K8SrCaW4ReO20(AsO4) (R3) by G₀W₀@r²SCAN => least direct gap by G0W0 from r2SCAN 6.00 eV, excess of the least direct gap over the band gap by G0W0 from r2SCAN 0.07 eV
O10S3Sb2 (C2/c, No. 15) by G₀W₀@r²SCAN => least direct gap by G0W0 from r2SCAN 6.40 eV, excess of the least direct gap over the band gap by G0W0 from r2SCAN 0.05 eV